We ran r2SCAN meta-GGA on Mn3Co4Si (space group R-3m) and found that its cell volume V (hexagonal axes) is 268.1 Å³ and its number of formula units Z is 3.

We ran PBE+D3(BJ) on In4Ga2Sb3As3 (space group Cm) and found that its cell volume V is 718.7 Å³ and its number of formula units Z is 2.